LuSF [R-3m]
functional: PET-OMat-S (machine-learned potential)
conventional cell volume (hexagonal axes): 330.9 Å³
number of atoms in the cell: 18

V₂CSn MAX phase
functional: SevenNet-0 (machine-learned potential)
conventional cell volume: 107.3 Å³
number of atoms in the cell: 8

NbTi₂CN₂ [Imm2]
functional: PET-OMAD-S (machine-learned potential)
cell volume: 119.2 Å³
number of atoms in the cell: 12

Ni2V8O15 [C2/c]
functional: DFT-r2SCAN
unit cell volume: 979.0 Å³
number of formula units Z: 4
volume per atom: 9.790 Å³

TiZrBa₂O₆ [P4mm]
functional: rigid-ion Morse (force field)
remark: doubtful
unit cell volume: 137.7 Å³
number of formula units Z: 1

NiTaB [Cmcm]
functional: DFT-PBE
unit-cell volume (12 atoms): 134.4 Å³

SrPbAs2 [I-42d]
functional: r2SCAN+rVV10
cell volume: 501.3 Å³
number of atoms in the cell: 16

Al₇Mo₆ [R-3m]
functional: PET-OMat-S (machine-learned potential)
volume of the unit cell (hexagonal axes, Z = 3): 586.6 Å³
volume per atom: 15.04 Å³

Ru₂MoNb₃ [P4/mmm]
functional: DFT-r2SCAN
volume of the conventional unit cell: 96.56 Å³
number of atoms in the cell: 6

InRb₃Br₆ [P2₁/c]
functional: r2SCAN+rVV10
unit-cell volume: 731.6 Å³
number of atoms in the cell: 20

HgFe₈ [I4/mmm]
functional: DFT-r2SCAN
conventional cell volume: 230.7 Å³
number of formula units Z: 2
volume per atom: 12.82 Å³

GaAlCdTe₄ [I-4]
functional: DFT (LDA)
volume of the conventional unit cell: 432.8 Å³
number of atoms in the cell: 14

AgBF₅ [P4/n]
functional: DFT-r2SCAN
unit cell volume (14 atoms): 176.3 Å³

MnGa4 [Im-3m]
functional: DFT-r2SCAN
cell volume V (10 atoms): 173.0 Å³

BNbO₄ [I-4]
functional: DFT-PBEsol
volume of the unit cell: 219.2 Å³
number of formula units Z: 2

Sr2La2O5 [P21/m]
functional: DFT-r2SCAN
unit cell volume: 1215 Å³
number of atoms in the cell: 72

Pb₃SnO₄ [I4mm]
functional: r2SCAN+rVV10
conventional cell volume: 304.4 Å³
number of atoms in the cell: 16

AuK₂As [Cmcm]
functional: DFT-PBEsol
unit-cell volume (16 atoms): 459.8 Å³

C₁₆H₂₂Br₆F₂N₂Pb [P-1]
functional: r2SCAN+D3(BJ)
unit cell volume (49 atoms): 609.8 Å³

Sr3FeO5 [P-1]
functional: r2SCAN+U
conventional cell volume: 537.5 Å³
number of formula units Z: 4

Sn₂NbSe₅S [Cm]
functional: HSE06+D3(BJ)
unit cell volume (18 atoms): 423.7 Å³

LiH₇S₄O₁₆ [P1]
functional: r2SCAN+rVV10
unit-cell volume: 280.6 Å³
number of formula units Z: 1
volume per atom: 10.02 Å³

Cd₅SnSe₃TeS₂ [Cm]
functional: DFT-PBEsol
volume of the unit cell: 543.6 Å³
number of formula units Z: 2

SnPd₅Co₂ [P4/mmm]
functional: DFT-PBE
unit cell volume (Z = 1): 119.8 Å³
volume per atom: 14.97 Å³